Simulation summary

| crystal | space group | system | functional | remark | result |
|---|---|---|---|---|---|
| GaPSZn | #160 | - | r²SCAN | signs depend on the cell's orientation | ionic Pockels coefficient r33 0.45 pm/V; ionic Pockels coefficient r22 -0.12 pm/V; ionic Pockels coefficient r51 0.09 pm/V; ionic Pockels coefficient r13 0.03 pm/V |
| CaIn5Pd3 | #63 | - | r²SCAN | - | Pd 4d PDOS per atom integrated over occupied states 9.4; centre of gravity of the occupied Pd 4d states with respect to the Fermi energy -3.19 eV; In 5s PDOS per atom integrated over occupied states 1.1; centre of gravity of the occupied In 5s states with respect to the Fermi energy -5.85 eV; In 5p PDOS per atom integrated over occupied states 2.1; centre of gravity of the occupied In 5p states with respect to the Fermi energy -3.22 eV |
| Pr(OH)3 | P63/m | - | r²SCAN | - | vibrational contribution to the free energy at 50 K 159 meV atom⁻¹; vibrational contribution to the free energy at 100 K 158 meV atom⁻¹; vibrational contribution to the free energy at 200 K 150 meV atom⁻¹; vibrational contribution to the free energy at 298 K 137 meV atom⁻¹; vibrational contribution to the free energy at 600 K 64 meV atom⁻¹; vibrational contribution to the free energy at 1000 K -79 meV atom⁻¹ |
| F6RhZn | #148 | - | r²SCAN | - | CBM effective mass 13.00 m0 |
| Al2CoCuIr2Ti2 | #115 | - | r²SCAN | - | mean Ti Bader volume 9.0 Å3; mean Co Bader volume 14.2 Å3; mean Ir Bader volume 26.0 Å3; mean Cu Bader volume 13.9 Å3; mean Al Bader volume 5.8 Å3 |
| AlBa3Sb3 | #64 | - | diffusion Monte Carlo on cohesion (with LDA's fixed nodes, against r²SCAN) | - | DMC correction to the cohesive energy -0.06 eV atom⁻¹ |
| NbPt7 | #12 | - | r²SCAN | - | mean Nb Bader volume 11.3 Å3; mean Pt Bader volume 16.1 Å3 |
| Ba2CuO3 | Immm | (110) surface | r²SCAN+rVV10 | - | surface formation energy 0.7 J/m² |
| CrO4Sr | #141 | - | r²SCAN | - | frequency of the lowest Γ-point optical mode (negative values denote imaginary frequencies) 55.87 cm^-1; directionally averaged lattice thermal conductivity κL at 300 K 4.391 W/m-K; phonon thermal conductivity perpendicular to the c-axis at 300 K 3.498 W/m-K; c-axis lattice thermal conductivity at 300 K 6.178 W/m-K; Tr(κL)/3 at 300 K with zero isotopic mass variance 4.399 W/m-K |
| F6GaNa3 | #148 | - | r²SCAN+SOC | - | spin-orbit-induced spin splitting in the valence band 0.00 meV; valence-band spin-splitting constant 0.00 eV Å; spin-splitting energy ΔE (CB) 0.00 meV; CB spin-splitting coefficient α 0.00 eV Å |
| Ba4HfO6 | #167 | antimony incorporated on the hafnium sublattice (SbHf), 1/4 substitution | revPBE0 | - | calculated largest gap near EF 2.804 eV; calculated HOMO-LUMO gap 1.689 eV; total magnetization of the cell 1 μB; largest single-site spin moment (m_max) 0.195 μB |
| Ni2O6PoRb2 | #12 | - | r²SCAN+U | - | m*_DOS (electrons) 0.72 m0; effective conduction band density of states (300 K) 1.5e+19 cm⁻³; spacing of the two lowest conduction bands in the spin channel of the CBM 0.51 eV; hole mass 18 m0; hole density-of-states effective mass 11 m0; hole effective density of states (Nv) at 300 K 9.7e+20 cm⁻³ |